{"compound": "monoclinic NbV₂S₆", "space_group": "#8", "method": "r²SCAN+D3(BJ)", "remark": "doubtful: the reference from which the result counts may be unsound", "ΔE_mix vs. R3m NbS₂ and R3m VS₂ [meV atom⁻¹]": -0.489}